Crystal; Theory; Remark; Result
P4/mbm Mo3B2(100) on P-3m1 BaMg2As2(10-11); r2SCAN+rVV10; this method failed a lab check: work of separation; work of separation 1.64 J m⁻²
CuPd(110) bonded to WB(112); r2SCAN+rVV10; -; "work of separation 3.95 J m⁻²; adhesion energy Wad (capped at twice the metal's surface energy) 3.90 J m⁻²; equilibrium wetting angle θeq 0 deg; interfacial distance 1.69 Å"
Ca(001) bonded to Al-terminated Ti2AlN(0001); r2SCAN+rVV10; -; "work of separation 1.47 J m⁻²; adhesion energy Wad (capped at twice the metal's surface energy) 1.10 J m⁻²; equilibrium wetting angle θeq 0 deg; interfacial distance 2.49 Å"
Fm-3m SrF2(110) on Pnma K2SO4(100), fit 2; r2SCAN+rVV10; -; "work of separation 0.546 J m⁻²; shortest nearest-neighbour distance across the interface 2.42 Å; interface dipole (ID) 0.724 eV"
tetragonal CdSnP2(110) on top of cubic InP(110); r2SCAN+rVV10; -; "work of separation 1.63 J m⁻²; shortest nearest-neighbour distance across the interface 2.52 Å; interface dipole (ID) 0.0419 eV"
monoclinic BiVO4(110) on top of orthorhombic K2S3(110), fit 2; r2SCAN+rVV10; -; "work of separation 0.465 J m⁻²; shortest nearest-neighbour distance across the interface 2.61 Å; interface dipole (ID) 0.112 eV"
cubic AlP(111)A on top of trigonal MgBr2(0001), fit 2; r2SCAN+rVV10; -; "work of separation 0.274 J m⁻²; shortest nearest-neighbour distance across the interface 3.19 Å; interface dipole (ID) 0.731 eV"
cubic BAs(100) on top of orthorhombic PbBr2(100); r2SCAN+rVV10; -; "work of separation 1.03 J m⁻²; shortest nearest-neighbour distance across the interface 2.06 Å; interface dipole (ID) -0.383 eV"
tetragonal ZnSnP2(101) on top of tetragonal MgSiAs2(101), fit 2; r2SCAN+rVV10; -; "work of separation 1.86 J m⁻²; smallest atom-to-atom distance between the two slabs 2.27 Å; interfacial dipole step Δ_dip 0.45 eV"
I4/mmm Mn3Ga(112) on P-3m1 CaMg2Sb2(0001); r2SCAN+rVV10; this method failed a lab check: work of separation; work of separation 1.17 J m⁻²
cubic Laves phase LuIr2(110) on top of face-centered cubic Al(111); r2SCAN+rVV10; -; "work of separation 4.26 J m⁻²; shortest nearest-neighbour distance across the interface 2.36 Å; contact potential difference V_CPD 0.677 eV"
cubic ZnTe(110) on top of cubic CdSe(110), fit 2; r2SCAN+rVV10; -; "work of separation 0.23 J m⁻²; smallest atom-to-atom distance between the two slabs 2.52 Å; interfacial dipole step Δ_dip -0.05 eV"
NbS2Cl2 (2L); r2SCAN+rVV10; this method failed a lab check: work of separation; work of separation 0.230 J m⁻²
rhombohedral Bi2Te3(0001) on top of α-Li2O(111); r2SCAN+rVV10; -; "work of separation 0.293 J m⁻²; shortest nearest-neighbour distance across the interface 2.88 Å; interface dipole (ID) 0.478 eV"
P-3m1 La2O3(01-11) on P63mc AlN(11-20); r2SCAN+rVV10; -; "work of separation 2.39 J m⁻²; shortest nearest-neighbour distance across the interface 1.83 Å; interface dipole (ID) -1.78 eV"
hexagonal TiSe(10-10) on top of cubic ZrN(100); r2SCAN+rVV10; -; "work of separation 0.994 J m⁻²; shortest nearest-neighbour distance across the interface 2.75 Å; contact potential difference V_CPD 1.81 eV"